Computed values

La4Sn2Sb (I-42d), (100) surface by r2SCAN → adsorption energy of whole CH4 in r2SCAN -0.19 eV
Mo16Ru19Ir18Zn27 (100) surface (Amm2) by r2SCAN → adsorption energy of whole CH4 in r2SCAN -0.14 eV